Within r2SCAN, Pt<sub>2</sub>SrSbAs [No. 129] is found to have an electrons per atom (filled shells, Pt 5d) of 9.1, a band centre from the Fermi level (filled shells, Pt 5d) of -3.57 eV, an electrons per atom (filled shells, Sb 5s) of 1.7, a band centre from the Fermi level (filled shells, Sb 5s) of -10.15 eV, an electrons per atom (filled shells, Sb 5p) of 3.7 and a band centre from the Fermi level (filled shells, Sb 5p) of -3.90 eV.
CsPuO<sub>5</sub>C [No. 194] was studied in r2SCAN+U, where its electrons per atom (filled shells, Cs 5p) equals 5.9, its band centre from the valence band top (filled shells, Cs 5p) equals -6.77 eV, its electrons per atom (filled shells, Pu 6d) equals 1.5, its band centre from the valence band top (filled shells, Pu 6d) equals -4.08 eV, its electrons per atom (filled shells, Pu 5f) equals 5.0 and its band centre from the valence band top (filled shells, Pu 5f) equals -0.97 eV.
Within r2SCAN, CaPaNb2O8 [I-4, No. 82] is found to have an electrons per atom (filled shells, O 2p) of 4.8 and a band centre from the valence band top (filled shells, O 2p) of -5.72 eV.
C<sub>4</sub>H<sub>9</sub>NO<sub>2</sub>S [No. 2] was studied in r2SCAN+rVV10, where its electrons per atom (filled shells, C 2p) equals 2.6, its band centre from the valence band top (filled shells, C 2p) equals -5.38 eV, its electrons per atom (filled shells, H 1s) equals 0.6, its band centre from the valence band top (filled shells, H 1s) equals -6.01 eV, its electrons per atom (filled shells, O 2p) equals 4.7 and its band centre from the valence band top (filled shells, O 2p) equals -3.32 eV.
CaI<sub>2</sub> [No. 164] was studied in r2SCAN+rVV10, where its electrons per atom (filled shells, I 5p) equals 5.7 and its band centre from the valence band top (filled shells, I 5p) equals -1.34 eV.
Within r2SCAN, In<sub>2</sub>Y<sub>4</sub>O [No. 139] is found to have an electrons per atom (filled shells, Y 4d) of 1.8, a band centre from the Fermi level (filled shells, Y 4d) of -2.18 eV, an electrons per atom (filled shells, In 5s) of 1.2, a band centre from the Fermi level (filled shells, In 5s) of -5.71 eV, an electrons per atom (filled shells, In 5p) of 2.7 and a band centre from the Fermi level (filled shells, In 5p) of -1.53 eV.
CuBiBa<sub>2</sub>O<sub>6</sub> [No. 139] was studied in r2SCAN, where its electrons per atom (filled shells, Ba 5p) equals 5.9, its band centre from the Fermi level (filled shells, Ba 5p) equals -10.62 eV, its electrons per atom (filled shells, Bi 6s) equals 1.0, its band centre from the Fermi level (filled shells, Bi 6s) equals -9.23 eV, its electrons per atom (filled shells, Bi 6p) equals 1.1 and its band centre from the Fermi level (filled shells, Bi 6p) equals -4.47 eV.
ScCoCuSi2 [I-4m2] was studied in r2SCAN, where its electrons per atom (filled shells, Si 3p) equals 3.3 and its band centre from the Fermi level (filled shells, Si 3p) equals -3.96 eV.